First-principles data

## Ta8Sn (space group I4/mmm)
DFT-PBEsol results
unit cell volume (Z = 2): 324.9 Å³
volume per atom: 18.05 Å³